Simulation summary

## EuCs2Br4 (I4/mmm, no. 139)
r²SCAN+rVV10 results
nearest neighbours (Eu–Br): 2.91 Å
nearest neighbours (Cs–Br): 3.51 Å

## C2H8Cl3MnN (P2_1/c, no. 14)
r²SCAN+rVV10 results
nearest neighbours (N–H): 1.03 Å
nearest neighbours (H–C): 1.08 Å
nearest neighbours (H–Cl): 2.35 Å
nearest neighbours (Mn–Cl): 2.48 Å

## SnAgY2 (P2_1/m, no. 11)
DFT-r2SCAN results
nearest neighbours (Ag–Sn): 2.92 Å
nearest neighbours (Y–Ag): 3.07 Å

## SnTi2ZrC (P4/mmm, no. 123)
DFT-r2SCAN results
nearest neighbours (Ti–C): 2.11 Å
nearest neighbours (Zr–C): 2.32 Å
nearest neighbours (Zr–Sn): 2.99 Å